crystal & space group & method & calculated lowest direct band-gap energy E$_{dir}$ [eV] \\
\hline
ordered Mg$_{0.25}$Hg$_{0.75}$S & R3m & GW (G0W0@r2SCAN) & 0.772 \\